Calculated properties

Y2ReTc3 (space group P63/mmc, no. 194)
functional: PET-OMAD, harmonic, at constant volume, on a structure that the potential relaxed and DFT didn't
constant-volume heat capacity C_V at 298 K (MLIP, harmonic approximation): 142.8 J/(mol K)

Ba4SrO5 (space group I4/mmm, no. 139)
functional: a learned potential, harmonic, at constant volume, on a structure that the potential relaxed and DFT didn't
constant-volume heat capacity C_V at 298 K (MLIP, harmonic approximation): 231 J/(mol K)

AlHSe (space group P21/m)
functional: PET-MAD, harmonic, at constant volume, on a structure that the potential relaxed and DFT didn't
constant-volume heat capacity C_V at 298 K (MLIP, harmonic approximation): 51.3 J/(mol K)

KCa4B3O9 (space group Amm2)
functional: a learned potential, harmonic, at constant volume, on a structure that the potential relaxed and DFT didn't
constant-volume heat capacity C_V at 298 K (MLIP, harmonic approximation): 291 J/(mol K)

NaLuO2 (space group C2/m)
functional: a learned potential, harmonic, at constant volume, on a structure that the potential relaxed and DFT didn't
constant-volume heat capacity C_V at 298 K (MLIP, harmonic approximation): 82.8 J/(mol K)

PbGeS3 (space group Cc, no. 9)
functional: a learned potential, harmonic, at constant volume, on a structure that the potential relaxed and DFT didn't
constant-volume heat capacity C_V at 298 K (MLIP, harmonic approximation): 112.0 J/(mol K)

CoRuSb2 (space group P21/c, no. 14), element: Sb
functional: a learned potential, harmonic, at constant volume, on a structure that the potential relaxed and DFT didn't
constant-volume heat capacity C_V at 298 K (MLIP, harmonic approximation): 94.0 J/(mol K)

KCuCdS2 (space group I-4m2, no. 119), element: Cu
functional: a learned potential, harmonic, at constant volume, on a structure that the potential relaxed and DFT didn't
constant-volume heat capacity C_V at 298 K (MLIP, harmonic approximation): 118.5 J/(mol K)

KBSe2 (space group Fddd), element: K
functional: a learned potential, harmonic, at constant volume, on a structure that the potential relaxed and DFT didn't
constant-volume heat capacity C_V at 298 K (MLIP, harmonic approximation): 85.6 J/(mol K)

WMoO6 (space group Pc, no. 7)
functional: a learned potential, harmonic, at constant volume, on a structure that the potential relaxed and DFT didn't
constant-volume heat capacity C_V at 298 K (MLIP, harmonic approximation): 143.2 J/(mol K)

Pd3Hg2 (space group I4/mmm, no. 139)
functional: a learned potential, harmonic, at constant volume, on a structure that the potential relaxed and DFT didn't
constant-volume heat capacity C_V at 298 K (MLIP, harmonic approximation): 121.0 J/(mol K)

TlCuBe2Te4 (space group I-4, no. 82)
functional: a learned potential, harmonic, at constant volume, on a structure that the potential relaxed and DFT didn't
constant-volume heat capacity C_V at 298 K (MLIP, harmonic approximation): 180.0 J/(mol K)

SrNi3O6 (space group Cmcm, no. 63), element: Ni
functional: a learned potential, harmonic, at constant volume, on a structure that the potential relaxed and DFT didn't
constant-volume heat capacity C_V at 298 K (MLIP, harmonic approximation): 180 J/(mol K)

ScMgPd (space group P-62m, no. 189)
functional: a learned potential, harmonic, at constant volume, on a structure that the potential relaxed and DFT didn't
constant-volume heat capacity C_V at 298 K (MLIP, harmonic approximation): 70.2 J/(mol K)

Ca3CdCr8O16 (space group P-4m2, no. 115)
functional: a learned potential, harmonic, at constant volume, on a structure that the potential relaxed and DFT didn't
constant-volume heat capacity C_V at 298 K (MLIP, harmonic approximation): 515 J/(mol K)

GdScReH6 (space group F-43m, no. 216), element: H
functional: PET-OMat, harmonic, at constant volume, on a structure that the potential relaxed and DFT didn't
constant-volume heat capacity C_V at 298 K (MLIP, harmonic approximation): 130.5 J/(mol K)

copper ditelluride (CuTe2) (space group Pnnm, no. 58)
functional: a learned potential, harmonic, at constant volume, on a structure that the potential relaxed and DFT didn't
constant-volume heat capacity C_V at 298 K (MLIP, harmonic approximation): 73.2 J/(mol K)

SrCr4O6 (space group P21/m, no. 11)
functional: a learned potential, harmonic, at constant volume, on a structure that the potential relaxed and DFT didn't
constant-volume heat capacity C_V at 298 K (MLIP, harmonic approximation): 205 J/(mol K)

Ba2ZnTeO6 (space group Fm-3m)
functional: a learned potential, harmonic, at constant volume, on a structure that the potential relaxed and DFT didn't
constant-volume heat capacity C_V at 298 K (MLIP, harmonic approximation): 201 J/(mol K)

CaCd2Ge2 (space group I4/mmm, no. 139), element: Ca
functional: PET-MAD, harmonic, at constant volume, on a structure that the potential relaxed and DFT didn't
constant-volume heat capacity C_V at 298 K (MLIP, harmonic approximation): 121.0 J/(mol K)

KTi4As5 (space group P-6m2, no. 187)
functional: PET-MAD, harmonic, at constant volume, on a structure that the potential relaxed and DFT didn't
constant-volume heat capacity C_V at 298 K (MLIP, harmonic approximation): 233 J/(mol K)

Na3Li4Zn3Cl13 (space group P63)
functional: a learned potential, harmonic, at constant volume, on a structure that the potential relaxed and DFT didn't
constant-volume heat capacity C_V at 298 K (MLIP, harmonic approximation): 527 J/(mol K)

ScBSe3 (space group R-3c), element: B
functional: a learned potential, harmonic, at constant volume, on a structure that the potential relaxed and DFT didn't
constant-volume heat capacity C_V at 298 K (MLIP, harmonic approximation): 107.0 J/(mol K)

Cu4Ni5O9 (space group C2/m, no. 12)
functional: PET-OMat, harmonic, at constant volume, on a structure that the potential relaxed and DFT didn't
constant-volume heat capacity C_V at 298 K (MLIP, harmonic approximation): 371 J/(mol K)